Formula; Symmetry; Theory; Remark; Total spin moment [μB per formula unit]
orthorhombic Ba4Co6SeO16; Fmm2, no. 42; PBE+U; -; 0.00
triclinic nickel metavanadate; -; r²SCAN+U; -; 2.00
KPd5As3; Cmcm; r²SCAN; -; 0.00
tetragonal Ho2SbO2; I4/mmm, no. 139; PBEsol+SOC; other calculations of this phase find no net moment; 7.54
trigonal CaBi2O6; P-31m, no. 162; r²SCAN; -; 0.00
orthorhombic manganese(II) orthosilicate; Cmcm, no. 63; r²SCAN; -; 0.00
Co2Cu2Al3; I4mm; HSE06; another spin order may be lower; 2.59
monoclinic Zn3Mo2O9; P2_1/m, no. 11; r²SCAN+U; -; 0.00